First-principles data

| Compound | Method | Remark | n-type barrier height [eV] | p-type barrier height [eV] |
|---|---|---|---|---|
| P63/mmc Mg(10-11) on Pnma Ca2Si(001) | r2SCAN+rVV10 with HSE06 band edges | this method failed a lab check: a barrier's change between two metals on one substrate | 0.29 | 0.39 |